AgTiNbO5 (space group P-1) was studied in DFT (r2SCAN), where its total magnetic moment per formula unit equals 0.00 μB.

Within r²SCAN+rVV10, Be2(BO3)(OH) (space group P21) is found to have a total magnetic moment of 0.00 μB/formula unit.

Within DFT (r2SCAN), N3S4Cl (space group Cmcm) is found to have a total spin moment of 0.00 μB per formula unit.

Within DFT (r2SCAN), TlAgN2O4 (space group P1, #1) is found to have a magnetic moment per formula unit of 0.00 μB.